First-principles data

1. Tl3U3VSe8 (R-3m): r2SCAN+rVV10 E_hull 42 meV atom⁻¹, E_coh 4.60 eV atom⁻¹, density of states at the Fermi level 0.24 per eV per atom, bare Sommerfeld coefficient 8.5 mJ/(mol K²), crystallographic density Dx 7.47 g cm⁻³, E_form (SOC) -1.125 eV atom⁻¹
2. Au4InSb (Cm): r2SCAN E_hull 47 meV atom⁻¹, E_coh 3.17 eV atom⁻¹, density of states at the Fermi level 0.26 per eV per atom, bare Sommerfeld coefficient 3.66 mJ/(mol K²), crystallographic density Dx 12.82 g cm⁻³, E_form (SOC) -0.064 eV atom⁻¹
3. Ca2Ni3IrP4 (P-4m2): r2SCAN E_hull 73 meV atom⁻¹, E_coh 4.76 eV atom⁻¹, density of states at the Fermi level 0.40 per eV per atom, bare Sommerfeld coefficient 9.5 mJ/(mol K²), crystallographic density Dx 6.47 g cm⁻³, E_form (SOC) -0.877 eV atom⁻¹
4. VFe2Pd8 (C2/m): r2SCAN E_hull 19 meV atom⁻¹, E_coh 4.44 eV atom⁻¹, density of states at the Fermi level 0.62 per eV per atom, bare Sommerfeld coefficient 16.2 mJ/(mol K²), crystallographic density Dx 10.59 g cm⁻³